Simulation summary

Calculations on Au2 In1 Zn3 (space group P4̄m2) with MS2 (remark: doubtful) yield a DOS near E_F (about ±0.2 eV) of 0.316 states/eV per atom.
With LDA, we obtain for Co6 Ir1 Pt1 (space group P6̄m2) a DOS near E_F (about ±0.2 eV) of 1.184 states/eV per atom, a spin polarization ratio near the Fermi energy of 0.76 %, a shear modulus (VRH average) of 126.6 GPa, a Young's modulus E in the Hill approximation of 326.9 GPa, an elastic modulus C11 of 429.3 GPa and an elastic modulus C12 of 190.5 GPa.
With BLYP+U, we obtain for Hg1 O6 Ru1 Sr2 (space group C2/m) a DOS near E_F (about ±0.2 eV) of 0.456 states/eV per atom, a spin polarization ratio near the Fermi energy of 97.39 % and a largest atomic spin magnetic moment of 1.264 μ_B.
With HSE12s, we obtain for ZrRuAl (space group P-62m) a DOS near E_F (about ±0.2 eV) of 0.613 states/eV per atom.
With TASK, we obtain for the (100) surface of Ca2Al3 (space group Fdd2) (12.7 Å film) a DOS near E_F (about ±0.2 eV) of 0.493 states/eV per atom.
Calculations on a two-dimensional (2D) nanosheet of Mo1 Se6 Ta1 W1 (space group Cm) (1 layer) with LDA yield a DOS near E_F (about ±0.2 eV) of 0.486 states/eV per atom.
With r2SCAN+SOC, we obtain for Hf2InB2 (space group Cmmm) a DOS near E_F (about ±0.2 eV) of 0.290 states/eV per atom.
Calculations on Ga3 Zn1 (space group P4/mmm) (+1% uniaxial strain along [110]) with PBEsol yield a DOS near E_F (about ±0.2 eV) of 0.397 states/eV per atom, a mean carrier speed at the Fermi energy of 11.90 10⁵ m/s and a σ_uniaxial (tensile > 0) of 0.883 GPa.
With PBEsol, we obtain for SnGePb4 (space group Cm) a DOS near E_F (about ±0.2 eV) of 0.224 states/eV per atom.
Calculations on a slab model of the (010) surface of Mo1 Ni1 Ru1 (about 8 Å thick (on the ordered crystal's own axes), with Co for the outermost Ni) with PBEsol yield a DOS near E_F (about ±0.2 eV) of 1.079 states/eV per atom, a spin polarization ratio near the Fermi energy of -17.94 % and a largest atomic spin magnetic moment of 1.274 μ_B.
Calculations on TaCr2 (space group Fd-3m) with optB88-vdW yield a DOS near E_F (about ±0.2 eV) of 1.063 states/eV per atom.
Calculations on VNb4 (space group C2/m) with HSE06 (remark: doubtful: it relaxed to a cell whose proportions differ from the given one's by over 8%) yield a DOS near E_F (about ±0.2 eV) of 1.074 states/eV per atom.
Calculations on O4 Ti1 W1 (110) (space group I4₁md) (7.1 Å film) with PBEsol yield a DOS near E_F (about ±0.2 eV) of 0.334 states/eV per atom.
With MS2, we obtain for RuNiCu2Al4 (space group Pmmm) a DOS near E_F (about ±0.2 eV) of 0.307 states/eV per atom.
Calculations on C1 Ga2 N1 Zr4 (space group P3̄m1) with WC (remark: doubtful: the average over energy may be far from the value at the Fermi level itself, and can even change the other way) yield a DOS near E_F (about ±0.2 eV) of 0.348 states/eV per atom.
With HSEsol, we obtain for a (001) film of Ti2MoGe2Si4 (about 13 Å thick (on the ordered crystal's own axes), with Pt for the outermost Si) a DOS near E_F (about ±0.2 eV) of 0.476 states/eV per atom.